Simulation summary

La-Mg-Ga compound LaMg6Ga2 [P4/mmm, No. 123]; DFT (r2SCAN); density: 3.44 g/cm^3; energy above the convex hull of competing phases: 4 meV per atom; cohesive energy: 2.49 eV atom⁻¹; DOS(E_F): 0.35 per eV per atom
Y2MoO6 (yttrium molybdenum oxide) [I-42m, No. 121]; DFT (r2SCAN); density: 4.80 g/cm^3; energy above the convex hull of competing phases: 75 meV per atom; cohesive energy: 6.57 eV atom⁻¹
melt-quenched amorphous GeSiSbS (atomic ratio Ge:Si:Sb:S = 31:11:10:48); a learned potential; density: 3.302 g/cm^3; number density (ρ_N): 37.397 atoms/nm³; average number of nearest neighbors per atom: 2.941
amorphous Ta80Ti20 oxide; r2SCAN+rVV10 (remark: a learned potential made the glass); density: 6.831 g/cm^3; modulus of elasticity: 97.100 GPa; average coordination number of the cations: 5.600; bond length averaged over all bonds: 1.949 angstrom; formation energy per atom: -3.068 eV atom⁻¹
ordered CuSe0.2S0.8 [C2/m, No. 12]; r2SCAN+rVV10; density: 5.04 g/cm^3; cohesive energy: 3.84 eV atom⁻¹; DOS(E_F): 0.629 per eV per atom
melt-quenched amorphous Hf–O–N (38.1 at.% Hf, 33.4 at.% O and 28.5 at.% N); r2SCAN+rVV10 (remark: a learned potential made the glass); density: 9.77 g/cm^3
Hf2NbO6 (hafnium niobium oxide) [P21/c, No. 14], without spin polarization; DFT (r2SCAN); density: 8.90 g/cm^3; cohesive energy: 7.44 eV atom⁻¹; DOS(E_F): 0.276 per eV per atom
PaMo3O10 (protactinium molybdenum oxide) [P6mm, No. 183]; r2SCAN+U; density: 6.03 g/cm^3; energy above the convex hull of competing phases: 13 meV per atom
ZrTiSnS6 [R-3], R-3 order with 0% unlike pairs; HSE06+D3; density: 3.740 g/cm^3; average nearest-neighbor distance: 2.497 angstrom; lattice parameter a: 6.191 angstrom; unit-cell edge length c: 36.13 angstrom
C24N8STi32 [Cm, No. 8], without spin polarization; DFT (r2SCAN); density: 4.99 g/cm^3; cohesive energy: 6.92 eV atom⁻¹; DOS(E_F): 0.264 per eV per atom
Sr3Ni7N4 (strontium nickel nitride) [Immm, No. 71]; DFT (r2SCAN); density: 5.50 g/cm^3; energy above the convex hull of competing phases: 38 meV per atom; cohesive energy: 4.46 eV atom⁻¹; DOS(E_F): 0.36 per eV per atom
K4AuI2Cl [P2/m]; DFT (r2SCAN); density: 3.406 g/cm^3; average nearest-neighbor distance: 3.328 angstrom; lattice parameter a: 8.294 angstrom; lattice parameter b: 4.796 angstrom; unit-cell edge length c: 8.351 angstrom; β (conventional cell): 109.4 deg